Formula & Space group & Case & Method & Result \\
\hline
Al2B3As3Sb2 & Imm2 & +2% uniaxial strain along [010] & r2SCAN & unit cell dimension a 3.696 Å; b 3.834 Å; unit-cell parameter c 27.40 Å; density ρ 4.745 g/cc; mean NN distance 2.252 Å; shortest Al–neighbor distance in the first coordination shell 2.421 Å \\
monoclinic SnPO₃F & P2₁/c & conduction electrons & HSE06 with spin–orbit coupling & Seebeck coefficient S at T = 300 K and doping concentration 1e+18 cm⁻³ -439 μV/K; Seebeck coefficient S at T = 300 K and doping concentration 1e+19 cm⁻³ -245 μV/K; Seebeck coefficient S at T = 300 K and doping concentration 1e+20 cm⁻³ -88 μV/K; Seebeck coefficient S at T = 300 K and doping concentration 1e+21 cm⁻³ -20 μV/K \\